Formula & Space group & Case & Theory & Remark & Specific surface energy [J m-2] \\
\hline
HgAl2SnP4 & I-4 & (100) surface & r2SCAN & - & 0.84 \\
Co2NbB & P2_1/c, monoclinic & (001) surface plane, outermost layer Nb, subsurface B & r2SCAN & - & 3.46 \\
W2Ba3O9 & R-3c, rhombohedral & (11-26) surface plane & r2SCAN & - & 0.60 \\
ZnIr4Nb3 & P4/mmm, tetragonal & (110) surface plane, slab thickness = 10.1 Å & SOGGA & doubtful: it includes the strain energy of another functional's geometry & 3.00 \\
AlGe3O8 & Cmmm, orthorhombic & (110) surface plane & r²SCAN+rVV10 & - & 1.59 \\
caesium tungstate & Pnma, orthorhombic & (010) surface plane & r²SCAN+rVV10 & - & 0.33 \\
SnInZr & Cmcm, orthorhombic & (001) surface plane, slab thickness = 8.3 Å & PBEsol & - & 1.30 \\
GaZn2Ir3 & Cmmm, orthorhombic & (010) surface plane, slab thickness = 12.7 Å & PBEsol & - & 2.15 \\
α-niobium hemicarbide & Pnma, orthorhombic & (001) surface plane & r2SCAN & - & 3.21 \\
Y2Mg & Cmcm, orthorhombic & (001) surface plane, slab thickness = 13.5 Å & r²SCAN+D3(BJ)-ATM & - & 1.14 \\
aluminium orthovanadate & Cmcm, orthorhombic & (011) surface plane & r2SCAN & - & 0.68 \\
FeCu2Na3O6 & C2/m, monoclinic & (130) surface plane & r²SCAN+U & - & 0.98 \\
BaNO3Cl & Pnma, orthorhombic & (100) surface plane, outermost layer Ba, subsurface O & r2SCAN & - & 0.48 \\
NaMnC3N3 & R-3, rhombohedral & (11-20) surface plane, outermost layer N (out of CN2), subsurface C, N, CN (out of CN2), C, Na2Mn2, C and CN2 & r2SCAN & - & 0.42 \\
ZrTi3CrMn3Fe4 & Cm & (20-3) surface & r2SCAN & - & 2.31 \\
W3Te4 & R-3, rhombohedral & (01-12) surface plane & r²SCAN+rVV10 & - & 0.59 \\
InAuSe2 & I-42m, tetragonal & (103) surface plane, outermost layer Se, subsurface In & r²SCAN+rVV10 & - & 0.44 \\
Sr5Li6 & Cmmm, orthorhombic & (081) surface plane & PBEsol & - & 0.41 \\
Y6CaSbS7 & F-43m, cubic & (100) surface plane & r2SCAN & - & 0.54 \\
Ti2ZrO & Cc, monoclinic & (001) surface plane & r2SCAN & - & 2.06 \\
AuRbS2 & P4/mbm, tetragonal & (101) surface plane, slab thickness = 14.5 Å & HSE06 & - & 0.54 \\
GaY5Te4 & I4/m, tetragonal & (001) surface plane & r²SCAN+rVV10 & - & 0.66 \\
BiNaSe2 & C2/c, monoclinic & (110) surface plane & r²SCAN+rVV10 & - & 0.36 \\
CaFe2O4-type Co2CaO4 & - & (201) surface plane, ISPIN = 1 & r²SCAN+rVV10 & - & 2.31 \\
Sn6Ru4Ba & I-42m, tetragonal & (301) surface plane & RPBE & - & 0.95 \\
lithium metathiogermanate & Cc, monoclinic & (100) surface plane & r²SCAN+rVV10 & may be polar & 0.70 \\
Ru3Hf & Pm-3m, cubic & (221) surface plane & r2SCAN & - & 2.26 \\
BaWN3 & C2/m & (110) surface, 14.9 Å film & HSE06 & - & 0.59 \\
AlIrLi2 & F-43m, cubic & (331) surface plane & PBEsol & - & 1.33 \\
VCu3Se2S2 & Cmm2, orthorhombic & (001) surface plane & r2SCAN & - & 0.53 \\
ordered SnAs0.8P0.2 & I4/mmm, tetragonal & (100) surface plane, slab thickness = 8.0 Å & r2SCAN & - & 0.48 \\
VMgCuO4 & Cmcm, orthorhombic & (111) surface plane, outermost layer a half-occupied layer of MgO2, subsurface Cu & r2SCAN & - & 0.85 \\